Computed values

compound	space group	functional	volume of the unit cell (hexagonal axes) [Å³]	number of atoms in the cell
Mo₈Hf₃MnO₃₂	R-3m	r²SCAN+U	3284	132